DFT results

With r²SCAN, we obtain for Sc2Mg3Au2Zn (space group P-4m2, no. 115) a CIELAB lightness L* of 72, an a* value of 6, a b* (CIELAB color) of 7 and a C* of 9.
With r²SCAN, we obtain for La3ZnAl3Ge2 (space group P-62m, no. 189) a CIELAB lightness L* of 81, an a* value of -1, a b* (CIELAB color) of -1 and a C* of 1.
With r²SCAN, we obtain for Sr3Au3Al2 (space group Cmcm) a CIELAB lightness L* of 81, an a* value of 3, a b* (CIELAB color) of 5 and a C* of 6.
With r²SCAN, we obtain for Ca2AlSi2 (space group Immm, no. 71) a CIELAB lightness L* of 75, an a* value of 0.00, a b* (CIELAB color) of 1 and a C* of 1.
Calculations on FeCoGaAl (space group I-4m2, no. 119) with r²SCAN yield a CIELAB lightness L* of 76, an a* value of 4, a b* (CIELAB color) of 6 and a C* of 8.
Calculations on LaYSb2 (space group R-3m, no. 166) with r2SCAN+rVV10 yield a CIELAB lightness L* of 68, an a* value of 0.00, a b* (CIELAB color) of 0.00 and a C* of 0.00.
With r²SCAN, we obtain for MgRu2Ge (space group Cmcm, no. 63) a CIELAB lightness L* of 80, an a* value of 0.00, a b* (CIELAB color) of 6 and a C* of 6.
Calculations on La2AgIn8 (space group P4/mmm) with r²SCAN yield a CIELAB lightness L* of 88, an a* value of -2, a b* (CIELAB color) of 6 and a C* of 6.
Calculations on Ag4GaAl2 (space group P3m1) with r²SCAN yield a CIELAB lightness L* of 89, an a* value of 1, a b* (CIELAB color) of -1 and a C* of 2.
With r²SCAN, we obtain for In2Al (space group I4/mcm) a CIELAB lightness L* of 96, an a* value of 0.00, a b* (CIELAB color) of 0.00 and a C* of 0.00.
Calculations on Y6P5 (space group C2/m, no. 12) with r²SCAN yield a CIELAB lightness L* of 66, an a* value of -3, a b* (CIELAB color) of 0.00 and a C* of 3.
With r²SCAN, we obtain for Sr2Zn3Al (space group Cm) a CIELAB lightness L* of 84, an a* value of -3, a b* (CIELAB color) of 8 and a C* of 9.
With r²SCAN, we obtain for Ba2Au4GaSn3 (space group P-4m2, no. 115) a CIELAB lightness L* of 79, an a* value of 1, a b* (CIELAB color) of 6 and a C* of 6.
Calculations on LaI2 (space group I4/mmm, no. 139) with r2SCAN+rVV10 yield a CIELAB lightness L* of 44, an a* value of -1, a b* (CIELAB color) of 1 and a C* of 1.
Calculations on Mg2Ir2Si (space group Immm, no. 71) with r²SCAN yield a CIELAB lightness L* of 72, an a* value of 0.00, a b* (CIELAB color) of 4 and a C* of 4.
Calculations on Ba2Pd2Sn (space group Immm, no. 71) with r²SCAN yield a CIELAB lightness L* of 75, an a* value of -3, a b* (CIELAB color) of 1 and a C* of 3.
Calculations on La3Ru2Pd2Ge4 (space group Immm, no. 71) with r²SCAN yield a CIELAB lightness L* of 72, an a* value of -3, a b* (CIELAB color) of 3 and a C* of 4.
With r²SCAN, we obtain for Ho3Cu4Sn4 (space group C2/m, no. 12) a CIELAB lightness L* of 75, an a* value of -2, a b* (CIELAB color) of -2 and a C* of 2.